{"compound": "triclinic C12H8CdN2O5", "space_group": "P-1, No. 2", "method": "r2SCAN+rVV10", "modulus of elasticity in shear [GPa]": 12.7, "Young's modulus E [GPa]": 33.6, "transverse contraction ratio": 0.33, "mass per unit volume [g/cm^3]": 2.27, "bulk modulus B [GPa]": 27.0, "universal anisotropy index A^U": 9.1}
{"compound": "monoclinic GaAgTeSe", "space_group": "Cc, No. 9", "system": "point defect V_{Te}", "method": "DD-RSH-CAM", "(2+/0) thermodynamic transition level above the valence band edge [eV]": 0.55, "(2+/0) thermodynamic transition level below the conduction band edge [eV]": 1.09, "(0/-) thermodynamic transition level above the valence band edge [eV]": 1.11, "(0/-) thermodynamic transition level below the conduction band edge [eV]": 0.53, "(-/2-) thermodynamic transition level above the valence band edge [eV]": 1.37, "(-/2-) thermodynamic transition level below the conduction band edge [eV]": 0.27}
{"compound": "Eu2VO4", "space_group": "C2/m", "method": "r2SCAN+U", "μ_0M_s [T]": 1.93, "spin polarization of the density of states at the Fermi level [%]": 100}
{"compound": "NaC2Se2", "space_group": "C2/m", "method": "DFT (r2SCAN)", "static k value": 9.1}
{"compound": "orthorhombic InPdSr(112) slab", "space_group": "Pnma, No. 62", "method": "r2SCAN+rVV10", "E_vac − EF [eV]": 3.30}
{"compound": "monoclinic SnGa11Ag", "space_group": "C2/m, No. 12", "method": "DFT (r2SCAN)", "number of electrons in occupied 5s states per Sn atom": 1.5, "mean energy of the filled tin 5s states measured from the Fermi level [eV]": -6.52, "number of electrons in occupied 5p states per Sn atom": 2.2, "mean energy of the filled tin 5p states measured from the Fermi level [eV]": -3.10}
{"compound": "Ba2Nd2Fe4O11", "space_group": "Cmmm", "method": "r2SCAN+U", "remark": "4f levels left out", "formation energy relative to the convex hull [meV atom⁻¹]": 2, "mass per unit volume [g/cm^3]": 6.57, "μ_net without 4f moments [μB per formula unit]": 0.00}
{"compound": "rhombohedral LaTlTe2", "space_group": "R3m, No. 160", "system": "lattice parameters set to KLaTe2 values", "method": "WC", "theoretical energy band gap [eV]": 1.15}
{"compound": "triclinic Cr2SrLi2Se5", "space_group": "P1, No. 1", "method": "DFT (r2SCAN)", "mass per unit volume [g/cm^3]": 4.66, "energy relative to competing phases [meV atom⁻¹]": 28, "cohesive energy (E_coh) [eV per atom]": 3.80}
{"compound": "monoclinic TlRb2Cs3Cl6", "space_group": "C2/m, No. 12", "method": "r2SCAN+rVV10", "elastic constant C46 [GPa]": -3.9}
{"compound": "rhombohedral Co3NiBaO8", "space_group": "R-3m, No. 166", "method": "hybrid DFT (HSE06)", "high-frequency dielectric constant": 6.41, "n": 2.53, "optical birefringence": 1.124, "normal-incidence reflectance below the band gap": 0.188, "electronic part of the polarisability (αel) [Å³ per formula unit]": 27.1}
{"compound": "cubic BaSnO3", "space_group": "Pm-3m", "method": "the RPA on formation and cohesion (on r2SCAN's orbitals)", "RPA cohesive energy [eV per atom]": 5.03}
{"compound": "D022 Pd3Ta", "space_group": "I4/mmm, No. 139", "method": "DFT (r2SCAN)", "in-plane ρλ product [10⁻¹⁶ Ω m²]": 13.89, "ρ0λ along c [10⁻¹⁶ Ω m²]": 17.95}
{"compound": "trigonal PtFrAtO6", "space_group": "P312, No. 149", "method": "DFT (r2SCAN)", "shortest Pt–O distance [Å]": 1.99, "shortest At–O distance [Å]": 2.06, "shortest Fr–O distance [Å]": 3.11}
{"compound": "Zr5Ge4", "space_group": "P63/mcm", "method": "DFT (r2SCAN)", "bulk modulus B [GPa]": 130}
{"compound": "orthorhombic CoZr", "space_group": "Cmcm, No. 63", "method": "DFT (r2SCAN)", "largest magnetic moment from the spin density integrated over an atomic sphere [μB]": 0.98}